Compound & Space group & Method & Result \\
\hline
MgAu$_{2}$S$_{2}$ & #122 & HSE06 hybrid DFT & calculated least direct gap 2.65 eV \\
CsSb4O6Cl & P6/mmm & HSE06 hybrid DFT & calculated least direct gap 4.03 eV \\
MgCoH$_{3}$ & #167 & r2SCAN meta-GGA & calculated least direct gap 1.89 eV \\
Hf$_{3}$Pt$_{3}$ZnSb$_{2}$ & #44 & HSE06 hybrid DFT & calculated least direct gap 0.97 eV; density 12.75 g/cm³; energy above competing phases -64 meV/atom \\
Mn(ClO4)2 & R-3 & r2SCAN+U & calculated least direct gap 5.19 eV \\
Mg2Al2Te2S3 & C2 & r2SCAN+rVV10 & calculated least direct gap 2.59 eV \\
Pb$_{2}$SnBrF$_{5}$ & #99 & HSE06 hybrid DFT & calculated least direct gap 3.86 eV \\
HgU$_{2}$O$_{7}$ & #160 & HSE06 hybrid DFT & calculated least direct gap 3.32 eV \\
BaI$_{4}$ & #14 & HSE06 hybrid DFT & calculated least direct gap 2.32 eV \\
RbLu2TaO6 & Cm & HSE06 hybrid DFT & calculated least direct gap 5.74 eV \\
AcAgO$_{2}$ & #166 & HSE06 hybrid DFT & calculated least direct gap 4.17 eV \\
LiAg(OH)$_{2}$ & #12 & HSE06 hybrid DFT & calculated least direct gap 4.27 eV; density 4.41 g/cm³ \\